## CuS (F-43m)
r2SCAN results
unit-cell volume (Z = 4): 137.8 Å³

## GaGe$_{2}$Re$_{2}$Si (P4mm)
r2SCAN results
unit-cell volume: 85.02 Å³
number of atoms in the cell: 6

## Hf$_{2}$Si$_{2}$Ti (P4/mbm)
optB88-vdW results
unit-cell volume (Z = 2): 173.0 Å³
volume per atom: 17.30 Å³

## K$_{3}$Se$_{4}$Ta (I$\bar{4}$3m)
HSE06 results
unit-cell volume: 532.0 Å³
number of formula units Z: 2
volume per atom: 33.25 Å³

## CoO$_{4}$Sr$_{2}$Zn (P2$_{1}$/m)
r²SCAN+U results
unit-cell volume (Z = 4): 439.7 Å³

## NbO$_{6}$SbTi (P$\bar{1}$)
r²SCANh results
unit-cell volume (Z = 2): 219.8 Å³

## CuAg2SbTe4 (Cmmm)
HSE06 results
unit-cell volume: 399.5 Å³
number of formula units Z: 2

## AlCs$_{2}$H$_{6}$In (Fm$\bar{3}$m)
r2SCAN results
unit-cell volume: 678.4 Å³
number of formula units Z: 4

## MoSeTe (C2/m)
LDA results
unit-cell volume (Z = 8): 539.4 Å³

## wurtzite BeSe (P63mc)
PET-MAD-S 1.6+D3(BJ) (machine-learned potential) results
unit-cell volume (Z = 2): 67.81 Å³

## MnZn$_{12}$ (Im$\bar{3}$)
HSE06 results
remark: doubtful
unit-cell volume (Z = 2): 413.5 Å³

## Al$_{8}$Sb$_{2}$Te$_{9}$ (P2$_{1}$)
r²SCAN+rVV10 results
unit-cell volume (Z = 2): 1187 Å³
volume per atom: 31.23 Å³

## cubic perovskite cesium magnesium trichloride
r2SCAN results
unit-cell volume (5 atoms): 130.2 Å³

## AgInSi2O6 (C2/c)
HSE06 results
unit-cell volume (40 atoms): 482.0 Å³

## Li3Au2As2 (R-3m)
r2SCAN results
unit-cell volume (hexagonal axes, Z = 3): 382.2 Å³

## AgCs$_{2}$NbSe$_{4}$ (Fddd)
r²SCAN+rVV10 results
unit-cell volume (64 atoms): 2205 Å³